Li4BaTe3 (R-3m), compare: mixture | BEEF-vdW against the same mixture relaxed again | E(compound) − E(competing-phase mixture) in BEEF-vdW: 15 meV/atom